Calculations on BiIO4 in No. 29 with r2SCAN and r2SCAN+rVV10 (remark: signs depend on the cell's orientation) yield an ions' part of the Pockels coefficient (r33) of 5.40 pm/V, an ions' part of the Pockels coefficient (r13) of 5.17 pm/V, an ions' part of the Pockels coefficient (r51) of 2.93 pm/V, an ions' part of the Pockels coefficient (r42) of -1.57 pm/V and an ions' part of the Pockels coefficient (r23) of -0.32 pm/V.
Calculations on ClO8PPr4 in No. 31 with r2SCAN meta-GGA (remark: signs depend on the cell's orientation) yield an ions' part of the Pockels coefficient (r42) of 1.59 pm/V, an ions' part of the Pockels coefficient (r13) of -0.66 pm/V, an ions' part of the Pockels coefficient (r33) of 0.72 pm/V, an ions' part of the Pockels coefficient (r51) of -0.46 pm/V and an ions' part of the Pockels coefficient (r23) of 0.61 pm/V.
With r2SCAN meta-GGA, we obtain for O2Si in No. 20 (remark: signs depend on the cell's orientation) an ions' part of the Pockels coefficient (r41) of -0.06 pm/V, an ions' part of the Pockels coefficient (r63) of -0.03 pm/V and an ions' part of the Pockels coefficient (r52) of -0.01 pm/V.
Calculations on Sr2Al2SiO7 in P21 with r2SCAN meta-GGA (remark: signs depend on the cell's orientation) yield an ions' part of the Pockels coefficient (r43) of -0.18 pm/V, an ions' part of the Pockels coefficient (r12) of 0.15 pm/V, an ions' part of the Pockels coefficient (r41) of -0.11 pm/V, an ions' part of the Pockels coefficient (r22) of 0.00 pm/V, an ions' part of the Pockels coefficient (r32) of 0.19 pm/V and an ions' part of the Pockels coefficient (r52) of -0.03 pm/V.